| crystal | space group | method | unit-cell volume (16 atoms) [Å³] | volume per atom [Å³] |
|---|---|---|---|---|
| HgCdTeSe | I2₁2₁2₁, No. 24 | r2SCAN+rVV10 | 505.3 | 31.58 |